First-principles data

Al3Pd2Sm (P6/mmm, #191)
functional: GGA-PBEsol
conventional cell volume: 105.1 Å³
number of formula units Z: 1

CGeSi10 (P3m1, #156)
functional: PET-OMat-S (machine-learned potential)
cell volume V (Z = 1): 227.3 Å³

Ga4Al2In2TeSe3S4 (Cm)
functional: rev-vdW-DF2
unit-cell volume: 808.2 Å³
number of formula units Z: 2

B2CeCo3 (P6/mmm, #191)
functional: revPBE
cell volume: 67.32 Å³
number of atoms in the cell: 6
volume per atom: 11.22 Å³

CuKPdS5 (P21/m, #11)
functional: r2SCAN+rVV10
unit cell volume: 331.7 Å³
number of atoms in the cell: 16

Ba3Cu2As4 (C2/m)
functional: r2SCAN+rVV10
unit cell volume: 472.3 Å³
number of formula units Z: 2

vacancy-ordered double perovskite Cl6PtRb2
functional: GGA-PBE
conventional cell volume: 1056 Å³
number of atoms in the cell: 36

AgBGeS4 (I-4)
functional: GGA-PBEsol
cell volume V (Z = 2): 271.3 Å³

cubic BaF2
functional: r2SCAN+rVV10
unit cell volume: 234.0 Å³
number of atoms in the cell: 12

CoKS2 (Cmcm, #63)
functional: r²SCAN
unit cell volume (16 atoms): 370.1 Å³

S2SeTe3Zn6 (P31m, #157)
functional: GGA-PBE
unit cell volume (Z = 1): 303.5 Å³

Dy6O10 (C2/m, #12)
functional: r²SCAN
unit cell volume (32 atoms): 423.7 Å³